At the r2SCAN+rVV10 level, CuBaSi2P3 (space group P21/m, no. 11) shows a unit cell volume (14 atoms) of 299.2 Å³.
At the SevenNet-0 (machine-learned potential) level, Al4BSb5 (space group R3m, no. 160) shows a unit cell volume (hexagonal axes) of 827.1 Å³, a number of formula units Z of 3 and a volume per atom of 27.57 Å³.